First-principles data

LuRbSeTe in No. 25
functional: PET-OMat-S (machine-learned potential)
unit-cell volume: 178.3 Å³
number of atoms in the cell: 4
volume per atom: 44.57 Å³

zinc blende SiGe
functional: AM05
unit-cell volume: 170.0 Å³
number of formula units Z: 4

PdIrTi$_{6}$ in No. 139
functional: rVV10
unit-cell volume (16 atoms): 261.4 Å³

VTa$_{5}$ in No. 65
functional: r²SCAN
unit-cell volume (Z = 2): 209.9 Å³
volume per atom: 17.49 Å³

CaMgO$_{2}$ (calcium magnesium dioxide) in No. 14
functional: r²SCAN
unit-cell volume: 986.4 Å³
number of atoms in the cell: 80

Ga$_{5}$Ge$_{2}$ in No. 5
functional: r²SCAN
unit-cell volume (Z = 4): 641.5 Å³

HgCdSTe in No. 25
functional: r²SCAN
unit-cell volume: 241.3 Å³
number of formula units Z: 2

TaVIr2 in I4mm
functional: SevenNet-l3i5 (machine-learned potential)
unit-cell volume: 482.0 Å³
number of formula units Z: 8

Ta$_{3}$S$_{2}$ in No. 39
functional: r²SCAN
unit-cell volume: 733.2 Å³
number of atoms in the cell: 40
volume per atom: 18.33 Å³

Li2ZrTe3 in C2/m
functional: BEEF-vdW
unit-cell volume: 635.5 Å³
number of atoms in the cell: 24
volume per atom: 26.48 Å³

CaB6 in Pm-3m
functional: GGA-PBEsol
unit-cell volume (7 atoms): 70.42 Å³

Ta$_{2}$Mg$_{2}$O$_{7}$ in No. 227
functional: HSE
unit-cell volume: 1055 Å³
number of formula units Z: 8